DFT results

Formula  Symmetry  Method  Result  measured
Zn2VO3(IO4)  Pc, no. 7  r²SCAN  formation energy -1.5 eV per atom  -
1T'-TaTe2  C2/m, no. 12  r²SCAN  spin polarisation of the current, negative for the minority spin 0.0 %; lowest plasma frequency of any direction 1.42 eV; highest plasma frequency of any direction 3.50 eV; resistivity times mean free path 38.6 10⁻¹⁶ Ω m²; resistivity times mean free path, along the best axis 18.7 10⁻¹⁶ Ω m²; resistivity times mean free path, along the worst axis 86.3 10⁻¹⁶ Ω m²  -
K2Na2Mg3H10  I4/mmm  r²SCAN  volume 13 Å³ per atom  -
delta-MoN  P63mc, no. 186  r²SCAN  density 9.09 g/cm³; cohesive energy 5.72 eV/atom; states at Fermi level 0.338 per eV per atom  MoN (phase not stated): density = 9180 kg/m³, or 9.18 g/cm³
TlCa2SbTe4  P21/m, no. 11  r2SCAN+rVV10  density 5.81 g/cm³; energy above competing phases 37 meV/atom; cohesive energy 3.50 eV/atom  -
LuHfO3F  P21, no. 4  r²SCAN  density 9.53 g/cm³; energy above competing phases 44 meV/atom; cohesive energy 7.28 eV/atom  -
AsN3S20Cl4  P1, no. 1  r²SCAN  density 1.77 g/cm³; energy above competing phases 129 meV/atom; cohesive energy 2.92 eV/atom  -
LiSn2Te3  C2/c  r²SCAN  density 5.91 g/cm³; energy above competing phases 14 meV/atom; cohesive energy 2.95 eV/atom; states at Fermi level 0.50 per eV per atom  -